First-principles data

- MoVF6 [R-3, No. 148]: AM05 total magnetic moment 5.00 μB/formula unit
- K2Mn3S4 [Ibam]: PBE total magnetic moment 0.00 μB/formula unit
- Tl3OBr [Pm-3m, No. 221]: r²SCAN+rVV10 total magnetic moment 0.00 μB/formula unit
- Zr2Cs3I9 [P63/mmc, No. 194]: r²SCAN+rVV10 total magnetic moment 0.00 μB/formula unit
- Ni8In3GaTaTe8 [P63/mmc]: r²SCAN+rVV10 total magnetic moment 0.00 μB/formula unit
- Zr2Ti [P63/mmc, No. 194]: PBE (remark: another spin order may be lower) total magnetic moment 1.58 μB/formula unit
- EuCuSH [P4/nmm]: r2SCAN (remark: another spin order may be lower) total magnetic moment 7.0 μB/formula unit
- Cd3Na2S6 [C2, No. 5]: r²SCAN+rVV10 total magnetic moment 0.00 μB/formula unit
- LiHSO4 [P21, No. 4]: PBE total magnetic moment 0.00 μB/formula unit
- Ba2ZnAs2 [Ibam]: r2SCAN total magnetic moment 0.00 μB/formula unit
- Eu2SeAt2 [R-3m, No. 166]: r²SCAN+rVV10 total magnetic moment 14.0 μB/formula unit
- 2H-TaSe2 [P63/mmc, No. 194]: r²SCAN+rVV10 total magnetic moment 0.00 μB/formula unit
- CoSr2SbO6 [P-1, No. 2]: r2SCAN (remark: the magnetic order is undecided) total magnetic moment 0.00 μB/formula unit
- RbGeCl3 [P21/m]: rev-vdW-DF2 total magnetic moment 0.00 μB/formula unit
- RuTiSr4O8 [Cmmm, No. 65]: HSE06 (remark: other calculations of this phase find no net moment) total magnetic moment 2.00 μB/formula unit
- PtNiCo2 [P42/mmc, No. 131]: r2SCAN total magnetic moment 5.22 μB/formula unit